r²SCAN+rVV10 with HSE06 band edges gives the trigonal hafnium disulfide (0001)/hexagonal silicon nitride (0001) heterointerface a barrier height for holes going from HfS2 to Si3N4 of -0.58 eV and a barrier height for electrons going from Si3N4 to HfS2 of -4.52 eV.

r²SCAN+rVV10 with HSE06 band edges predicts that Fm-3m BaTe(100) on P42/mcm AgTaF6(001) has a barrier height for holes going from BaTe to AgTaF6 of 3.57 eV and a barrier height for electrons going from AgTaF6 to BaTe of 0.41 eV.

r²SCAN+rVV10 with HSE06 band edges predicts that the cubic lead titanate (100)/hexagonal beryllium oxide (10-10) heterointerface has a barrier height for holes going from PbTiO3 to BeO of 1.10 eV and a barrier height for electrons going from BeO to PbTiO3 of -5.79 eV.

r²SCAN+rVV10 with HSE06 band edges gives the monoclinic titanium trisulfide (001)/cubic calcium selenide (100) heterointerface a barrier height for holes going from TiS3 to CaSe of -0.65 eV and a barrier height for electrons going from CaSe to TiS3 of -2.41 eV.